formula, space group, case, theory, remark, result
Ag2SiSe3, #36, negative charge carriers (e⁻), HSE06+SOC, -, thermopower at 600 K for a doping level of 1e+18 cm⁻³ -361 uV/K; thermopower at 600 K for a doping level of 1e+19 cm⁻³ -177 uV/K; thermopower at 600 K for a doping level of 1e+20 cm⁻³ -56 uV/K
Na2PtS2, Cmc21, holes, HSE06+SOC, -, thermopower at 600 K for a doping level of 1e+18 cm⁻³ 782 uV/K; thermopower at 600 K for a doping level of 1e+19 cm⁻³ 584 uV/K; thermopower at 600 K for a doping level of 1e+20 cm⁻³ 386 uV/K; thermopower at 600 K for a doping level of 1e+21 cm⁻³ 192 uV/K
NaSmS2, R-3m, electrons, hybrid DFT (HSE06), -, thermopower at 600 K for a doping level of 1e+18 cm⁻³ -618 uV/K; thermopower at 600 K for a doping level of 1e+19 cm⁻³ -420 uV/K; thermopower at 600 K for a doping level of 1e+20 cm⁻³ -228 uV/K; thermopower at 600 K for a doping level of 1e+21 cm⁻³ -79 uV/K
tetragonal calcium chloride, -, holes in the valence band, HSE06+SOC, -, thermopower at 600 K for a doping level of 1e+18 cm⁻³ 688 uV/K; thermopower at 600 K for a doping level of 1e+19 cm⁻³ 491 uV/K; thermopower at 600 K for a doping level of 1e+20 cm⁻³ 297 uV/K; thermopower at 600 K for a doping level of 1e+21 cm⁻³ 138 uV/K
CuLuO2, #194, negative charge carriers (e⁻), HSE06+SOC, -, thermopower at 600 K for a doping level of 1e+18 cm⁻³ -611 uV/K; thermopower at 600 K for a doping level of 1e+19 cm⁻³ -415 uV/K; thermopower at 600 K for a doping level of 1e+20 cm⁻³ -240 uV/K; thermopower at 600 K for a doping level of 1e+21 cm⁻³ -111 uV/K
MgMoTeO6 (magnesium telluromolybdate), #18, negative charge carriers (e⁻), r²SCAN+SOC, -, thermopower at 600 K for a doping level of 1e+18 cm⁻³ -742 uV/K; thermopower at 600 K for a doping level of 1e+19 cm⁻³ -544 uV/K; thermopower at 600 K for a doping level of 1e+20 cm⁻³ -347 uV/K; thermopower at 600 K for a doping level of 1e+21 cm⁻³ -161 uV/K
BaNiO3-type barium zirconium selenide, -, holes in the valence band, r²SCAN+SOC, "The undoped crystal's own electrons and holes change the coefficient by 10 μV/K or more up to 10¹⁹ per cm³ at 300 K, up to 10²⁰ at 600 K and up to 10²⁰ at 900 K, and the second set's often at heavier doping and lower temperature too. Those values hang on the gap, and on giving electrons and holes the same relaxation time. r2SCAN can close a real gap. HSE06 gives these bands a gap of 0.02 eV", thermopower at 600 K for a doping level of 1e+18 cm⁻³ 6 uV/K; thermopower at 600 K for a doping level of 1e+19 cm⁻³ 22 uV/K; thermopower at 600 K for a doping level of 1e+20 cm⁻³ 136 uV/K; thermopower at 600 K for a doping level of 1e+21 cm⁻³ 121 uV/K
SnTi3O8, #3, negative charge carriers (e⁻), r²SCAN+SOC, -, thermopower at 600 K for a doping level of 1e+18 cm⁻³ -678 uV/K; thermopower at 600 K for a doping level of 1e+19 cm⁻³ -480 uV/K; thermopower at 600 K for a doping level of 1e+20 cm⁻³ -287 uV/K; thermopower at 600 K for a doping level of 1e+21 cm⁻³ -126 uV/K
Ge3Se2S, #12, negative charge carriers (e⁻), r²SCAN+SOC, "The undoped crystal's own electrons and holes change the coefficient by 10 μV/K or more up to 10¹⁹ per cm³ at 300 K, up to 10¹⁹ at 600 K and up to 10²⁰ at 900 K, and the second set's often at heavier doping and lower temperature too. Those values, of which some even have their sign reversed, hang on the overlap, and on giving electrons and holes the same relaxation time. r2SCAN can close a real gap. HSE06 gives these bands a gap of 0.15 eV", thermopower at 600 K for a doping level of 1e+18 cm⁻³ 35 uV/K; thermopower at 600 K for a doping level of 1e+19 cm⁻³ -95 uV/K; thermopower at 600 K for a doping level of 1e+20 cm⁻³ -177 uV/K; thermopower at 600 K for a doping level of 1e+21 cm⁻³ -85 uV/K
PtAsP, #198, negative charge carriers (e⁻), r²SCAN+SOC, "The undoped crystal's own electrons and holes change the coefficient by 10 μV/K or more up to 10¹⁹ per cm³ at 900 K, and the second set's often at heavier doping and lower temperature too. Those values hang on the gap, and on giving electrons and holes the same relaxation time. r2SCAN usually makes a gap too narrow. HSE06 gives these bands a gap of 1.10 eV", thermopower at 600 K for a doping level of 1e+18 cm⁻³ -529 uV/K; thermopower at 600 K for a doping level of 1e+19 cm⁻³ -337 uV/K; thermopower at 600 K for a doping level of 1e+20 cm⁻³ -178 uV/K; thermopower at 600 K for a doping level of 1e+21 cm⁻³ -109 uV/K
BeNa2B2O5, #15, negative charge carriers (e⁻), HSE06+SOC, -, thermopower at 600 K for a doping level of 1e+18 cm⁻³ -509 uV/K; thermopower at 600 K for a doping level of 1e+19 cm⁻³ -313 uV/K; thermopower at 600 K for a doping level of 1e+20 cm⁻³ -135 uV/K
NaAu(IO3)4, P1, electrons, r²SCAN+SOC, -, thermopower at 600 K for a doping level of 1e+18 cm⁻³ -757 uV/K; thermopower at 600 K for a doping level of 1e+19 cm⁻³ -558 uV/K; thermopower at 600 K for a doping level of 1e+20 cm⁻³ -359 uV/K; thermopower at 600 K for a doping level of 1e+21 cm⁻³ -153 uV/K
Cd2TeSe, P-4m2, holes, HSE06+SOC, -, thermopower at 600 K for a doping level of 1e+18 cm⁻³ 558 uV/K; thermopower at 600 K for a doping level of 1e+19 cm⁻³ 364 uV/K; thermopower at 600 K for a doping level of 1e+20 cm⁻³ 191 uV/K; thermopower at 600 K for a doping level of 1e+21 cm⁻³ 71 uV/K
SrWO4 (strontium tungstate), #125, negative charge carriers (e⁻), HSE06+SOC, -, thermopower at 600 K for a doping level of 1e+18 cm⁻³ -631 uV/K; thermopower at 600 K for a doping level of 1e+19 cm⁻³ -434 uV/K; thermopower at 600 K for a doping level of 1e+20 cm⁻³ -242 uV/K; thermopower at 600 K for a doping level of 1e+21 cm⁻³ -92 uV/K
HfGeTe4, #36, holes in the valence band, r²SCAN+SOC, "The undoped crystal's own electrons and holes change the coefficient by 10 μV/K or more up to 10¹⁸ per cm³ at 600 K and up to 10¹⁹ at 900 K, and the second set's often at heavier doping and lower temperature too. Those values hang on the gap, and on giving electrons and holes the same relaxation time. r2SCAN usually makes a gap too narrow. HSE06 gives these bands a gap of 0.64 eV", thermopower at 600 K for a doping level of 1e+18 cm⁻³ 211 uV/K; thermopower at 600 K for a doping level of 1e+19 cm⁻³ 290 uV/K; thermopower at 600 K for a doping level of 1e+20 cm⁻³ 145 uV/K; thermopower at 600 K for a doping level of 1e+21 cm⁻³ 61 uV/K
BaTiV2O8, C2/m, electrons, r²SCAN+SOC, -, thermopower at 600 K for a doping level of 1e+18 cm⁻³ -635 uV/K; thermopower at 600 K for a doping level of 1e+19 cm⁻³ -437 uV/K; thermopower at 600 K for a doping level of 1e+20 cm⁻³ -242 uV/K; thermopower at 600 K for a doping level of 1e+21 cm⁻³ -71 uV/K
orthorhombic antiperovskite Ca3GeO, #62, negative charge carriers (e⁻), r²SCAN+SOC, "The undoped crystal's own electrons and holes change the coefficient by 10 μV/K or more up to 10¹⁸ per cm³ at 600 K and up to 10¹⁹ at 900 K, and the second set's often at heavier doping and lower temperature too. Those values hang on the gap, and on giving electrons and holes the same relaxation time. r2SCAN usually makes a gap too narrow. HSE06 gives these bands a gap of 0.65 eV", thermopower at 600 K for a doping level of 1e+18 cm⁻³ -335 uV/K; thermopower at 600 K for a doping level of 1e+19 cm⁻³ -274 uV/K; thermopower at 600 K for a doping level of 1e+20 cm⁻³ -119 uV/K; thermopower at 600 K for a doping level of 1e+21 cm⁻³ -42 uV/K
Lu2Ti2O7 (lutetium titanate), #12, negative charge carriers (e⁻), HSE06+SOC, "The electrons are so heavy that they may hop rather than move in bands, which the calculation assumes", thermopower at 600 K for a doping level of 1e+18 cm⁻³ -847 uV/K; thermopower at 600 K for a doping level of 1e+19 cm⁻³ -648 uV/K; thermopower at 600 K for a doping level of 1e+20 cm⁻³ -450 uV/K; thermopower at 600 K for a doping level of 1e+21 cm⁻³ -252 uV/K
Zn2SiO4, I-42d, holes, r²SCAN+SOC, "The holes are so heavy that they may hop rather than move in bands, which the calculation assumes", thermopower at 600 K for a doping level of 1e+18 cm⁻³ 856 uV/K; thermopower at 600 K for a doping level of 1e+19 cm⁻³ 658 uV/K; thermopower at 600 K for a doping level of 1e+20 cm⁻³ 460 uV/K; thermopower at 600 K for a doping level of 1e+21 cm⁻³ 261 uV/K
C6H6CaCl2N2O, #7, negative charge carriers (e⁻), HSE06+SOC, -, thermopower at 600 K for a doping level of 1e+18 cm⁻³ -686 uV/K; thermopower at 600 K for a doping level of 1e+19 cm⁻³ -488 uV/K; thermopower at 600 K for a doping level of 1e+20 cm⁻³ -290 uV/K; thermopower at 600 K for a doping level of 1e+21 cm⁻³ -99 uV/K
PbO2, C2/m, electrons, r²SCAN+SOC, "The undoped crystal's own electrons and holes change the coefficient by 10 μV/K or more up to 10¹⁸ per cm³ at 300 K, up to 10¹⁹ at 600 K and up to 10¹⁹ at 900 K, and the second set's often at heavier doping and lower temperature too. Those values hang on the gap, and on giving electrons and holes the same relaxation time. r2SCAN usually makes a gap too narrow. HSE06 gives these bands a gap of 0.77 eV", thermopower at 600 K for a doping level of 1e+18 cm⁻³ -111 uV/K; thermopower at 600 K for a doping level of 1e+19 cm⁻³ -114 uV/K; thermopower at 600 K for a doping level of 1e+20 cm⁻³ -64 uV/K
GaSiO3, #162, holes in the valence band, r²SCAN+SOC, -, thermopower at 600 K for a doping level of 1e+18 cm⁻³ 577 uV/K; thermopower at 600 K for a doping level of 1e+19 cm⁻³ 380 uV/K; thermopower at 600 K for a doping level of 1e+20 cm⁻³ 197 uV/K; thermopower at 600 K for a doping level of 1e+21 cm⁻³ 97 uV/K
Pt2PdSrO6, #65, negative charge carriers (e⁻), HSE06+SOC, -, thermopower at 600 K for a doping level of 1e+18 cm⁻³ -643 uV/K; thermopower at 600 K for a doping level of 1e+19 cm⁻³ -445 uV/K; thermopower at 600 K for a doping level of 1e+20 cm⁻³ -252 uV/K; thermopower at 600 K for a doping level of 1e+21 cm⁻³ -101 uV/K
PdMgF6, #163, holes in the valence band, r²SCAN+SOC, "The holes are so heavy that they may hop rather than move in bands, which the calculation assumes", thermopower at 600 K for a doping level of 1e+18 cm⁻³ 829 uV/K; thermopower at 600 K for a doping level of 1e+19 cm⁻³ 631 uV/K; thermopower at 600 K for a doping level of 1e+20 cm⁻³ 432 uV/K; thermopower at 600 K for a doping level of 1e+21 cm⁻³ 232 uV/K